DFT results

compound & space group & method & remark & result \\
\hline
CuCaAlAs$_2$ & Pmmm & GGA-PBE & - & cell volume 130.2 Å³; number of formula units Z 1 \\
Zr$_6$Ta$_2$O$_{17}$ & Ima2 & r²SCAN & - & cell volume (100 atoms) 1090 Å³; volume per atom 10.90 Å³ \\
Ta$_2$W$_3$Ti$_2$ & R$\bar{3}$m & GGA-PBEsol & - & cell volume (hexagonal axes) 339.4 Å³; number of atoms in the cell 21; volume per atom 16.16 Å³ \\
La$_4$Ti$_5$Si$_4$O$_{22}$ & C2/m & r²SCAN+U & - & cell volume 855.4 Å³; number of formula units Z 2; volume per atom 12.22 Å³ \\
BaAgZnAs$_2$ & I$\bar{4}$m2 & SevenNet-l3i5 (machine-learned potential) & - & cell volume (10 atoms) 239.9 Å³ \\
Ag$_2$CuPS$_4$ & Ama2 & MACE-MPA-0 (machine-learned potential) & - & cell volume (32 atoms) 656.1 Å³ \\
FePt & C2/m & r²SCAN & - & cell volume (Z = 4) 112.0 Å³ \\
Co2AgCu2In & P-6m2 & GGA-PBEsol & - & cell volume (6 atoms) 81.39 Å³ \\
MnFePt$_6$ & Fm$\bar{3}$m & GGA-PBEsol & not the ground state & cell volume 461.4 Å³; number of atoms in the cell 32 \\
beta′-CuZn & - & LDA & - & cell volume (2 atoms) 23.67 Å³ \\
MgCdZn$_2$Se$_2$S$_2$ & C2 & BLYP & - & cell volume 399.0 Å³; number of formula units Z 2; volume per atom 24.94 Å³ \\
Y$_5$Sb$_3$ & P6$_3$/mcm & GGA-PBE & - & cell volume 442.7 Å³; number of atoms in the cell 16 \\
L11 PtCu & R$\bar{3}$m & GGA-PBE & - & cell volume (hexagonal axes) 84.60 Å³; number of atoms in the cell 6 \\
ScTa$_2$N$_3$ & P6$_3$/mmc & r²SCAN & - & cell volume (12 atoms) 128.6 Å³; volume per atom 10.72 Å³ \\
Y$_3$Mg$_2$Pd$_3$In & Amm2 & r²SCAN & - & cell volume 390.8 Å³; number of formula units Z 2 \\
Li$_3$NiH$_6$ & C2/m & r²SCAN & - & cell volume (20 atoms) 156.4 Å³ \\
Co2Hf3Si4 & C2/m & r²SCAN & - & cell volume (18 atoms) 266.0 Å³ \\
MoCo$_2$ & Fd$\bar{3}$m & GGA-PBEsol & - & cell volume (24 atoms) 278.9 Å³ \\
BaCdO$_2$ & Fdd2 & r²SCAN & - & cell volume 563.5 Å³; number of atoms in the cell 32; volume per atom 17.61 Å³ \\
Zn$_2$SeTe & P3m1 & PW91 & - & cell volume (4 atoms) 105.1 Å³; volume per atom 26.28 Å³ \\
Mn2CoSi3 & P212121 & r²SCAN & - & cell volume 272.4 Å³; number of atoms in the cell 24; volume per atom 11.35 Å³ \\
Nb$_2$HfSi$_6$ & C222 & revPBE & - & cell volume (Z = 2) 276.4 Å³ \\
NbMoGa$_8$ & Pm$\bar{3}$m & r²SCAN & - & cell volume 208.3 Å³; number of formula units Z 1 \\
Co$_3$Mn$_4$SiO$_{13}$(OH)$_3$ & P1 & r²SCAN+rVV10 & - & cell volume 214.1 Å³; number of atoms in the cell 27 \\
SrWO$_4$ & I4$_1$/amd & GGA-PBE & - & cell volume (24 atoms) 418.3 Å³ \\
Ge$_4$O$_2$SBr$_2$ & C2/m & GGA-PBEsol & - & cell volume 357.9 Å³; number of atoms in the cell 18; volume per atom 19.88 Å³ \\
Pb$_4$CdSTe$_4$ & R$\bar{3}$m & HSE & - & cell volume (hexagonal axes) 944.3 Å³; number of atoms in the cell 30 \\
Ac2MoO5 & Pnma & r²SCAN & - & cell volume 551.4 Å³; number of atoms in the cell 32 \\
HfZr$_5$AuSn & Pmm2 & r²SCAN & - & cell volume 171.3 Å³; number of atoms in the cell 8; volume per atom 21.41 Å³ \\
Ti$_3$NbCo$_4$Si$_4$ & Pm & r²SCAN & - & cell volume (12 atoms) 173.5 Å³ \\
AuGaTe$_2$ & I$\bar{4}$2d & GGA-PBEsol & - & cell volume 472.1 Å³; number of atoms in the cell 16; volume per atom 29.51 Å³ \\
K$_2$Cd$_2$STe$_2$ & C2/m & r²SCAN & - & cell volume (14 atoms) 469.8 Å³ \\